Calculated properties

r2SCAN+SOC run on triclinic Sr₃Te₄O₁₁ (P-1), conduction-band electrons finished: peak relaxation-time-normalized power factor at 300 K = 6.9 ×10¹⁰ W/(m K² s), peak relaxation-time-normalized power factor at 600 K = 7.6 ×10¹⁰ W/(m K² s), peak relaxation-time-normalized power factor at 900 K = 7.4 ×10¹⁰ W/(m K² s)
HSE06+SOC run on two-layer pseudowollastonite (CaSiO₃), hole transport finished: peak relaxation-time-normalized power factor at 300 K = 9.9 ×10¹⁰ W/(m K² s)
r2SCAN+SOC run on cubic intermetallic TiCoBi (F-43m), hole transport (remark: The undoped crystal's own electrons and holes change the coefficient by 10 μV/K or more up to 10¹⁹ per cm³ at 900 K, and the second set's often at heavier doping and lower temperature too. Those values hang on the gap, and on giving electrons and holes the same relaxation time. HSE06 gives these bands a gap of 1.10 eV) finished: peak relaxation-time-normalized power factor at 300 K = 26 ×10¹⁰ W/(m K² s), peak relaxation-time-normalized power factor at 600 K = 74 ×10¹⁰ W/(m K² s), peak relaxation-time-normalized power factor at 900 K = 110 ×10¹⁰ W/(m K² s)
r2SCAN+SOC run on tetragonal BiCuOSe (P4/nmm), conduction-band electrons (remark: The undoped crystal's own electrons and holes change the coefficient by 10 μV/K or more up to 10¹⁸ per cm³ at 300 K, up to 10¹⁹ at 600 K and up to 10²⁰ at 900 K, and the second set's often at heavier doping and lower temperature too. Those values hang on the gap, and on giving electrons and holes the same relaxation time. r2SCAN usually makes a gap too narrow. HSE06 gives these bands a gap of 0.72 eV) finished: peak relaxation-time-normalized power factor at 300 K = 8.9 ×10¹⁰ W/(m K² s), peak relaxation-time-normalized power factor at 600 K = 30 ×10¹⁰ W/(m K² s), peak relaxation-time-normalized power factor at 900 K = 55 ×10¹⁰ W/(m K² s)
r2SCAN+SOC run on monoclinic Cu₂CdSiTeS₃ (Cm), conduction-band electrons finished: peak relaxation-time-normalized power factor at 300 K = 2.8 ×10¹⁰ W/(m K² s), peak relaxation-time-normalized power factor at 600 K = 11 ×10¹⁰ W/(m K² s), peak relaxation-time-normalized power factor at 900 K = 23 ×10¹⁰ W/(m K² s)
HSE06+SOC run on tetragonal ordered AlSb₀.₅P₀.₅ (I-42d), conduction-band electrons finished: peak relaxation-time-normalized power factor at 300 K = 8.3 ×10¹⁰ W/(m K² s), peak relaxation-time-normalized power factor at 600 K = 24 ×10¹⁰ W/(m K² s), peak relaxation-time-normalized power factor at 900 K = 44 ×10¹⁰ W/(m K² s)
r2SCAN+SOC run on cubic tantalum ruthenium antimonide TaRuSb (F-43m), hole transport (remark: The undoped crystal's own electrons and holes change the coefficient by 10 μV/K or more up to 10¹⁹ per cm³ at 900 K, and the second set's often at heavier doping and lower temperature too. Those values hang on the gap, and on giving electrons and holes the same relaxation time. HSE06 gives these bands a gap of 1.27 eV) finished: maximum power factor divided by relaxation time at 300 K with a Seebeck coefficient magnitude of at least 100 μV/K = 22 ×10¹⁰ W/(m K² s)
hybrid DFT (HSE06) run on Er3AlC (Pm-3m), electrons finished: peak relaxation-time-normalized power factor at 300 K = 3.4 ×10¹⁰ W/(m K² s), peak relaxation-time-normalized power factor at 600 K = 9.5 ×10¹⁰ W/(m K² s), peak relaxation-time-normalized power factor at 900 K = 19 ×10¹⁰ W/(m K² s)
r2SCAN+SOC run on cubic calcium ruthenium hydride Ca₂RuH₆ (Fm-3m), conduction-band electrons finished: peak relaxation-time-normalized power factor at 300 K = 10 ×10¹⁰ W/(m K² s), peak relaxation-time-normalized power factor at 600 K = 28 ×10¹⁰ W/(m K² s), peak relaxation-time-normalized power factor at 900 K = 47 ×10¹⁰ W/(m K² s)
HSE06+SOC run on InSiTe (R-3m), holes finished: peak relaxation-time-normalized power factor at 300 K = 3.7 ×10¹⁰ W/(m K² s), peak relaxation-time-normalized power factor at 600 K = 9.6 ×10¹⁰ W/(m K² s), peak relaxation-time-normalized power factor at 900 K = 17 ×10¹⁰ W/(m K² s)
HSE06+SOC run on tetragonal silver indium telluride AgInTe₂ (P-4m2), conduction-band electrons finished: maximum power factor divided by relaxation time at 300 K with a Seebeck coefficient magnitude of at least 100 μV/K = 0.95 ×10¹⁰ W/(m K² s), maximum power factor divided by relaxation time at 600 K with a Seebeck coefficient magnitude of at least 100 μV/K = 9.3 ×10¹⁰ W/(m K² s)
r2SCAN+SOC run on cubic Ca₆Sn₂NF (Fm-3m), hole transport (remark: The undoped crystal's own electrons and holes change the coefficient by 10 μV/K or more up to 10¹⁸ per cm³ at 600 K and up to 10¹⁹ at 900 K, and the second set's often at heavier doping and lower temperature too. Those values hang on the gap, and on giving electrons and holes the same relaxation time. r2SCAN usually makes a gap too narrow. HSE06 gives these bands a gap of 0.51 eV) finished: maximum power factor divided by relaxation time at 300 K with a Seebeck coefficient magnitude of at least 100 μV/K = 3.7 ×10¹⁰ W/(m K² s), maximum power factor divided by relaxation time at 600 K with a Seebeck coefficient magnitude of at least 100 μV/K = 14 ×10¹⁰ W/(m K² s), maximum power factor divided by relaxation time at 900 K with a Seebeck coefficient magnitude of at least 100 μV/K = 35 ×10¹⁰ W/(m K² s)